Computed values

1. Na2CoSi4O10 (P-1): r²SCAN+U and HSE06 high-frequency dielectric constant 2.44, ionic dielectric constant 3.51, RI 1.56, linear birefringence 0.033, below-gap reflectance 0.048, electronic polarizability 16.8 Å³ per formula unit
2. AlGaZn3Se6 (R3): r2SCAN meta-GGA high-frequency dielectric constant 6.12, ionic dielectric constant 3.11, RI 2.47, linear birefringence 0.034, below-gap reflectance 0.180, electronic polarizability 39.7 Å³ per formula unit